DFT results

When Al₃As₃InSb [No. 6] (with the lattice vectors of InGa₃SbAs₃) is calculated with HISS, the computed lowest direct bandgap is 1.803 eV.
When the (Sn_{Ga} + F_{O}) complex in GaInO₄Zn [No. 10] (ordered alloy structure) is calculated with DFT (r2SCAN), the binding energy Eb (energy released on pairing) for F_{O} (q = +1) + Sn_{Ga} (q = +1) → (F_{O}-Sn_{Ga}) (q = +2) is -0.82 eV.
When Cd₄Se₃Te [No. 215] is calculated with BLYP, the V/N is 32.6 A^3/atom.
When CaCuScTe3 [Pnma] is calculated with r2SCAN+rVV10, the E_hull is 5 meV/atom, the E_coh is 4.27 eV/atom, the mass density is 5.51 g cm⁻³ and the spin-orbit-corrected formation energy per atom is -1.245 eV/atom.
We ran DFT (r2SCAN) on Au₂RhZn₈ [No. 12] and found that its elastic stiffness C46 is 7.8 GPa.
When Al₃Fe₄In₃Mn₂ [No. 139] is calculated with DFT (r2SCAN) (remark: without LO-TO splitting), the highest optical phonon frequency at Γ is 299 1/cm.
When Hg₃S₂Se [No. 186] is calculated with PET-MAD-S 1.6 (machine-learned potential) (remark: without LO-TO splitting), the highest optical phonon frequency at Γ is 265 1/cm.
When the (001) Al₅Co₆Mn surface [No. 65] (terminated by a half layer of Al, with 3 Co beneath) is calculated with DFT (r2SCAN), the workfunction is 3.82 eV.
We ran r2SCAN+rVV10 on Cl₈InLaSn₂ [No. 2] and found that its average Bader volume of La is 21.2 Å3, its average Bader volume of In is 31.6 Å3, its average Bader volume of Sn is 25.6 Å3 and its average Bader volume of Cl is 32.8 Å3.
When Ga₂Ru₃Ta [No. 123] is calculated with DFT-PBEsol, the computed band gap Eg is 0.00 eV.
When Fe5Cu [Cmmm] is calculated with DFT (r2SCAN), the m(Cu) is 0.12 μB.
We ran r2SCAN+rVV10 and r2SCAN on defect chalcopyrite CdGa₂Se₄ and found that its wavenumber of the most intense Raman band is 138 1/cm, its percent area of the most intense Raman band is 56, its scattering efficiency of the most intense Raman band is 2700 ×10⁻⁹ per cm per sr, its differential Raman cross section per unit volume summed over all lines is 4900 ×10⁻⁹ per cm per sr and its average ion-clamped dielectric constant is 6.62. Experimentally, it has an electronic permittivity of 6.2 (along c).
When AlSc2In [Cmcm] is calculated with hybrid DFT (HSE06), the computed band gap Eg is 0.00 eV.
When Na2LaBiTeS3 [Pm] (-0.5% uniaxial strain along [001]) is calculated with DFT (r2SCAN), the lowest Γ-point phonon frequency excluding acoustic modes (imaginary reported as negative) is 48.86 1/cm, the mean high-frequency relative permittivity is 6.708 and the directionally averaged long-wavelength refractive index is 2.590.
We ran DFT (r2SCAN) on CaPPt [No. 26] and found that its heat of formation is -1.29 eV/atom.
When Cu2STe [P-4m2] is calculated with DFT (r2SCAN), the lowest Γ-point phonon frequency excluding acoustic modes (imaginary reported as negative) is 75.97 1/cm.
We ran DFT (LDA) on Se₂SrTe [No. 99] and found that its heat of formation is -0.99 eV/atom.
When CNNaO [No. 160] (+2.4% isotropic strain within the (0001) plane) is calculated with DFT-PBEsol, the a-axis length is 3.694 Å, the length of lattice vector c is 14.94 Å, the mass density is 1.834 g cm⁻³, the mean nearest-neighbor separation is 1.518 Å, the shortest Na–X distance (X in the first shell) is 2.455 Å and the longest Na–neighbour distance in the first coordination sphere is 2.520 Å. When unstrained CNNaO (F5_1 type, R3m) is measured, the density is 1.937 g/cm³. When unstrained CNNaO (R3m) is measured, a = 3.576, c = 15.1 Å.
When LiSe₂Y [No. 166] is calculated with DFT (r2SCAN), the vibrational Helmholtz energy A_vib at 50 K is 27 meV/atom, the vibrational Helmholtz energy A_vib at 100 K is 23 meV/atom, the vibrational Helmholtz energy A_vib at 200 K is 2 meV/atom, the vibrational Helmholtz energy A_vib at 298 K is -30 meV/atom, the vibrational Helmholtz energy A_vib at 600 K is -172 meV/atom and the vibrational Helmholtz energy A_vib at 1000 K is -420 meV/atom.
When the (112) Au₅CdSc₆ surface [No. 65] is calculated with DFT (r2SCAN), the workfunction is 3.56 eV.
We ran r2SCAN+rVV10 on V3S4 [P63/m] and found that its electronic DOS in a window of about ±0.4 eV centered on the Fermi energy is 0.497 states/eV per atom.
We ran DFT (r2SCAN) on Na₃O₈P₂Sc [No. 12] and found that its lowest Γ-point phonon frequency excluding acoustic modes (imaginary reported as negative) is 63.30 1/cm, its mean high-frequency relative permittivity is 2.709 and its directionally averaged long-wavelength refractive index is 1.646.
When AgF₆KZr [No. 149] (external pressure of 5 GPa) is calculated with HSE12+SOC, the V/N is 16.0 A^3/atom.
When AlRhRuTi [No. 216] is calculated with DFT-PBEsol, the V/N is 13.6 A^3/atom.
We ran rVV10 on a sheet of TiS5 [Cmcm] (1 layer) and found that its cleavage energy is 0.34 J/m2.
When GaMnV [No. 194] is calculated with DFT (r2SCAN), the real part ε1 of the complex permittivity for 633 nm light is 4.3 and the imaginary part of the relative permittivity at 633 nm is 23.
We ran DFT (r2SCAN) on orthorhombic NaO₃Ta [No. 62] and found that its ω_max is 949 1/cm, its average phonon frequency ⟨ω⟩ is 326 1/cm, its TD derived from the average phonon frequency is 625 K, its largest phonon band gap is 201 1/cm, its zero-point vibrational energy is 60.6 meV/atom and its constant-volume specific heat capacity at 298 K is 0.394 J/(g K).
We ran DFT (r2SCAN) on LaBiV2O8 [I-4] and found that its clamped-ion dielectric permittivity ε(∞) is 5.40, its lowest optical phonon frequency ω_opt(Γ) is 24 1/cm, its ω_max(Γ) with LO–TO splitting is 902 1/cm and its mean polar phonon frequency is 28 1/cm.
When P-3m1 SrMg2As2(0001) on P63/mmc BaAgP(0001) is calculated with r2SCAN+rVV10 with HSE06 band edges, the Ev(SrMg₂As₂) - Ev(BaAgP) is -1.14 eV and the Ec(SrMg₂As₂) - Ec(BaAgP) is -0.01 eV.
We ran r2SCAN+U+rVV10 on I₆MgV₂ [No. 12] and found that its magnitude of the V spin magnetic moment with spin-orbit coupling is 2.71 μB.
When Nb3Sb(PO4)6 [R3] is calculated with DFT (r2SCAN), the incompressibility is 54 GPa.
We ran r2SCAN+rVV10 on Ba3In2Se6 [C2/c] and found that its heat of formation is -1.64 eV/atom.